According to Meep, on r2SCAN+rVV10, Ag8Os13Te26 in C2/m (gap: HSE06, wavelength: 365, period: 100, width: 30, height: 150) has a wire-grid extinction ratio at 365 nm of 40.5 dB and a wire-grid transmittance at 365 nm of 62 %.